First-principles data

We ran r2SCAN+D3(BJ) on orthorhombic H$_{2}$SO$_{4}$ in P2$_{1}$2$_{1}$2$_{1}$ and found that its volume of the conventional unit cell (28 atoms) is 277.7 Å³.
When triclinic LaPd$_{2}$VO$_{6}$ in P$\bar{1}$ is calculated with r²SCAN, the volume of the conventional unit cell is 579.2 Å³ and the number of atoms in the cell is 40.
We ran GGA-PBEsol on monoclinic La$_{5}$NO$_{2}$Se$_{4}$ in C2/m and found that its volume of the conventional unit cell (Z = 4) is 1103 Å³ and its volume per atom is 22.97 Å³.
We ran r²SCAN on cubic Ag$_{2}$LiScCl$_{6}$ in Fm$\bar{3}$m and found that its volume of the conventional unit cell (40 atoms) is 918.3 Å³ and its volume per atom is 22.96 Å³.
When orthorhombic Rb$_{2}$V$_{2}$Br$_{5}$Cl in Amm2 is calculated with r²SCAN (remark: not the ground state), the volume of the conventional unit cell (20 atoms) is 607.2 Å³.
When trigonal Na$_{2}$Zn$_{5}$Sc$_{2}$S$_{9}$ in P3m1 is calculated with r²SCAN, the volume of the conventional unit cell (Z = 1) is 357.8 Å³.
When NiAs-type BaO in P63/mmc is calculated with r²SCAN, the volume of the conventional unit cell (4 atoms) is 82.16 Å³ and the volume per atom is 20.54 Å³.
When tetragonal AgScSe$_{2}$ in I4$_{1}$/amd is calculated with MACE-MPA-0 (machine-learned potential), the volume of the conventional unit cell (Z = 4) is 364.5 Å³ and the volume per atom is 22.78 Å³.
When hexagonal ScIrGa in P$\bar{6}$2m is calculated with r2SCAN+SOC, the volume of the conventional unit cell is 152.7 Å³ and the number of formula units Z is 3.
When trigonal WSiC$_{2}$ in P3m1 is calculated with PET-MAD-S 1.6 (machine-learned potential), the volume of the conventional unit cell is 91.31 Å³ and the number of atoms in the cell is 8.
When orthorhombic Hf$_{2}$GeSiTe$_{8}$ in Pmmm is calculated with GGA-PBE, the volume of the conventional unit cell is 380.1 Å³ and the number of formula units Z is 1.
When ZrTi2C2 in R-3m is calculated with r²SCAN, the volume of the conventional unit cell (hexagonal axes) is 201.6 Å³ and the number of atoms in the cell is 15.
When NaInP2Se6 in Fdd2 is calculated with r²SCAN, the volume of the conventional unit cell (80 atoms) is 2315 Å³.
When Cu3ZnAl2 in Imma is calculated with GGA-PBEsol, the volume of the conventional unit cell (24 atoms) is 305.3 Å³ and the volume per atom is 12.72 Å³.
When trigonal CrFeSeTe in P3m1 is calculated with MACE-MPA-0 (machine-learned potential), the volume of the conventional unit cell is 77.53 Å³ and the number of formula units Z is 1.
When orthorhombic Sc$_{7}$Ir$_{2}$S$_{2}$ in Imm2 is calculated with r²SCAN, the volume of the conventional unit cell (22 atoms) is 425.7 Å³.
When Rb3LiSe2 in Ibam is calculated with r2SCAN+rVV10, the volume of the conventional unit cell (24 atoms) is 803.3 Å³.
When monoclinic TiMoS$_{4}$ in Pm is calculated with rVV10, the volume of the conventional unit cell is 112.9 Å³, the number of atoms in the cell is 6 and the volume per atom is 18.81 Å³.
When tetragonal NbRuNiAl in I$\bar{4}$m2 is calculated with r²SCAN, the volume of the conventional unit cell (8 atoms) is 112.0 Å³.
We ran HSE on RbGaO2 in I-42d and found that its volume of the conventional unit cell (16 atoms) is 262.6 Å³.
We ran r2SCAN+U on monoclinic Bi$_{2}$FeAlO$_{6}$ in Pc and found that its volume of the conventional unit cell is 237.6 Å³, its number of atoms in the cell is 20 and its volume per atom is 11.88 Å³.
When Cd2SeS in Pmc21 is calculated with SevenNet-l3i5 (machine-learned potential), the volume of the conventional unit cell is 224.6 Å³ and the number of atoms in the cell is 8.
We ran r2SCAN+rVV10 on triclinic (B$_{3}$P$_{4}$H$_{16}$)(BF$_{4}$) in P1 and found that its volume of the conventional unit cell (28 atoms) is 296.2 Å³.
When bixbyite In2O3 in Ia-3 is calculated with GGA-PBEsol, the volume of the conventional unit cell is 1049 Å³ and the number of atoms in the cell is 80.